Calculated properties

We ran r2SCAN meta-GGA on Zr3Pt3Sb4 (I-43d, no. 220) and found that its volume of the conventional unit cell is 843.2 Å³ and its number of formula units Z is 4.
We ran DFT (PBEsol) on In2PBi (R3m, no. 160) and found that its unit cell volume (hexagonal axes, Z = 3) is 375.2 Å³.